Q: What does r2SCAN meta-GGA give for Sc4Ag2ZnIn in R-3m?
A: The imaginary part of the dielectric constant due to interband transitions at 0.5 eV is 24, the imaginary part of the dielectric constant due to interband transitions at 0.75 eV is 8.4, the imaginary part of the dielectric constant due to interband transitions at 1 eV is 10, the imaginary part of the dielectric constant due to interband transitions at 1.25 eV is 15, the imaginary part of the dielectric constant due to interband transitions at 1.5 eV is 13 and the imaginary part of the dielectric constant due to interband transitions at 2 eV is 12.

Task: estimate the r2SCAN meta-GGA result for Ti9C2O4 in P-3c1.
Answer: imaginary part of the dielectric constant due to interband transitions at 3 eV 16 and imaginary part of the dielectric constant due to interband transitions at 5 eV 6.6

Q: What does r2SCAN meta-GGA give for orthorhombic Pt₆Zn₅Al in No. 71?
A: The imaginary part of the dielectric constant due to interband transitions at 3 eV is 10 and the imaginary part of the dielectric constant due to interband transitions at 5 eV is 6.1.

Q: What does r2SCAN meta-GGA give for CaCo2Si2 in I4/mmm?
A: The imaginary part of the dielectric constant due to interband transitions at 0.5 eV is 31, the imaginary part of the dielectric constant due to interband transitions at 0.75 eV is 29, the imaginary part of the dielectric constant due to interband transitions at 1 eV is 23, the imaginary part of the dielectric constant due to interband transitions at 1.25 eV is 26, the imaginary part of the dielectric constant due to interband transitions at 1.5 eV is 18 and the imaginary part of the dielectric constant due to interband transitions at 2 eV is 12.